Task: estimate the r²SCAN result for BiO5PbV in P-1, triclinic.
Answer: electron mass (at 17° from c) 3.2 m_e, electron mass (at 18° from [110]) 4.2 m_e and electron mass (at 16° from [1−10]) 6.5 m_e

Task: estimate the r²SCAN result for RhPtSn2 in Pmc21.
Answer: formation energy -0.5 eV/atom

Task: estimate the GGA-PBEsol result for As3Ba4F4PRu4 in I4mm, tetragonal.
Answer: energy of mixing from BaRuPF and BaRuAsF in the P4/nmm structure -1.369 meV/atom

Task: estimate the r²SCAN result for Cu2Ni3Sn2 in C2/m, monoclinic (at 3 GPa).
Answer: lattice constant a 11.26 Å, lattice constant b 4.000 Å, lattice constant c 4.853 Å, density 8.389 g/cm³, mean distance to the nearest neighbour 2.423 Å and shortest distance from Cu to its first shell of neighbours 2.379 Å

Q: What does r²SCAN give for Ag9In2Mg in P4/mmm, tetragonal?
A: The permittivity at 633 nm (ε1) is -19 and the permittivity at 633 nm (ε2) is 6.1.

Q: What does r2SCAN+rVV10 give for Li2NaSe4Ta in P-42m, tetragonal?
A: The electron density of states mass is 1.8 m_e, the effective density of conduction states at 300 K is 5.8e+19 per cm³, the distance to the next conduction band is 0.07 eV, the hole mass is 2.2 m_e, the hole density of states mass is 4.0 m_e and the effective density of valence states at 300 K is 2e+20 per cm³.

Q: What does LDA give for K4NaLiB2P4 in Cm (at 1 GPa)?
A: The electron effective mass is 0.86 m_e.

Q: What does r2SCAN shifted to the HSE06 gap with spin–orbit coupling give for AtSSr in C2/m, monoclinic?
A: The refractive index at long wavelengths is 2.14, the electronic permittivity is 4.58, the refractive index at 589 nm is 2.28, the birefringence at long wavelengths is 0.355, the birefringence at 589 nm is 0.531 and the Abbe number is 8.5.

Q: What does r²SCAN give for CuMg3Pd2 in Cmmm, orthorhombic?
A: The interband ε2 (0.5 eV) is 73, the interband ε2 (0.75 eV) is 35, the interband ε2 (1 eV) is 15, the interband ε2 (1.25 eV) is 7.1, the interband ε2 (1.5 eV) is 4.5 and the interband ε2 (2 eV) is 4.9.

Task: estimate the r²SCAN result for the (110) surface of Ca6HNSn2 in Fm-3m, cubic.
Answer: surface energy 0.9 J/m2

Q: What does PBEsol+DMFT at 600 K, paramagnetic give for zinc-blende FeN in F-43m, cubic (double counting: following, bands: pbesol, kelvin: 600)?
A: The paramagnet's gap by DMFT is 0.0 eV, the mass enhancement by DMFT is 1.38, the electronic heat capacity coefficient γ by DMFT, per formula unit is 4.5 mJ/(mol K²), the paramagnet's largest lasting local moment along one axis by DMFT is 0.27 μB and the largest instantaneous local moment along one axis by DMFT is 1.793 μB.

Task: estimate the the study of a defect (r2SCAN+rVV10, along one configuration coordinate) result for Bi incorporated on the S sublattice in ordered CdSe0.8S0.2 in P3m1, trigonal.
Answer: width of the defect's emission band at half its height, at 300 K 0.31 eV and defect's Huang-Rhys factor 14.9

Task: estimate the r2SCAN+rVV10 result for BaBiNa3Sb2Yb2 in Amm2, orthorhombic.
Answer: permittivity at 633 nm (ε1) 14 and permittivity at 633 nm (ε2) 4.6

Task: estimate the r²SCAN result for AgY2Zn3 in Fmmm, orthorhombic.
Answer: states at the Fermi level 0.64 per eV per atom

Q: What does SevenNet-l3i5 (machine-learned potential) give for CaO3Pd in P6_322, hexagonal?
A: The bulk modulus is 94 GPa.

Task: estimate the GGA-PBEsol result for Cs2IKO in P4/mmm, tetragonal.
Answer: electron effective mass 0.33 m_e

Task: estimate the r²SCAN result for B4Ba2O11Sc2 in C2/c, monoclinic.
Answer: bulk over shear modulus 2.62, longitudinal sound speed 6.06 km/s, transverse sound speed 3.05 km/s, mean sound speed 3.42 km/s, Debye temperature 440 K and minimum lattice thermal conductivity 1.3 W/(m K)

Q: What does r²SCAN give for HfZr7 in Immm?
A: The plasma frequency is 2.79 eV, the rms Fermi velocity is 2.56 ×10⁵ m/s, the resistivity times mean free path is 17.6 ×10⁻¹⁶ Ω m², the lowest plasma frequency is 2.65 eV, the highest plasma frequency is 2.89 eV and the resistivity times mean free path along best axis is 16.7 ×10⁻¹⁶ Ω m².

Task: estimate the HSE06 result for FeScF5 in P21/c.
Answer: sizes of the largest moments within atomic spheres (Fe) 3.40 μB

Q: What does r2SCAN+rVV10 give for LiLuCl4 in P2/c?
A: The field gradient Vzz (Li) is -0.042 ×10²¹ V/m², the field gradient's asymmetry (Li) is 0.31, the quadrupole coupling size (Li) is 0.040 MHz, the highest NQR line (Li) is 0.021 MHz, the field gradient Vzz (Lu) is -4.18 ×10²¹ V/m² and the field gradient's asymmetry (Lu) is 0.48.

Task: estimate the r2SCANh result for Al4AsGa12P15 in R3m, rhombohedral.
Answer: volume 20 Å³/atom

Q: What does r²SCAN give for In3Ti on amorphous ZrO2 (remark: a learned potential made the glass; this method failed a lab check: effective work function on HfO₂)?
A: The effective work function is 3.89 eV.

Q: What does r²SCAN give for the (10-10) surface of Y3PdAl3Si2 in P-62m (17.8 Å film)?
A: The work function is 2.9 eV.

Q: What does PET-OMat-S (machine-learned potential) give for AuCoRu2 in P4/mmm, tetragonal?
A: The lowest optical phonon at the zone centre (negative if imaginary) is 90.13 cm⁻¹.

Q: What does GGA-PBEsol give for NiSnTe2 in R-3m, rhombohedral?
A: The volume is 23 Å³/atom.

Task: estimate the HSE06 result for Zr incorporated on the Nd sublattice in BrMoNdO4 in P-1, triclinic (site 2i at 0.1 0.36 0.23) (remark: further charges may be stable; 4f levels left out).
Answer: transition level above valence band (+1/0) 2.40 eV and transition level below conduction band (+1/0) 0.67 eV

Task: estimate the r2SCAN shifted to the HSE06 gap result for GaO4SiTl in P6_3, hexagonal.
Answer: refractive index at long wavelengths 1.81, electronic permittivity 3.26, refractive index at 589 nm 1.84, birefringence at long wavelengths 0.020, birefringence at 589 nm 0.023 and Abbe number 34

Task: estimate the r2SCAN with spin–orbit coupling result for MoS4Se2W2 in P3m1, trigonal.
Answer: valence spin splitting 430 meV and conduction spin splitting 3 meV

Task: estimate the r2SCAN+rVV10 result for CsErI6Li2 in R-3, rhombohedral.
Answer: hole mass (in the ab plane) 1.2 m_e

Q: What does vdW-DF-cx give for Co3PtCu in R3m (at 2.5 GPa)?
A: The calculated band gap is 0.0 eV.

Task: estimate the r²SCAN result for KNaSO4 in P-3m1.
Answer: energy above hull 34 meV/atom, cohesive energy 4.30 eV/atom and density 2.72 g/cm³

Task: estimate the r2SCAN+U result for Ba2LaCu2NbO8 in I4/mcm.
Answer: quadrupole coupling size (La) 43.9 MHz, highest NQR line (La) 9.40 MHz, field gradient Vzz (Cu) -12.4 ×10²¹ V/m², field gradient's asymmetry (Cu) 0.00, quadrupole coupling size (Cu) 66.1 MHz and highest NQR line (Cu) 33.1 MHz